Calculated properties

CuAl2O4 (Fd-3m) by LAK -> local spin moment on Cu 0.73 μB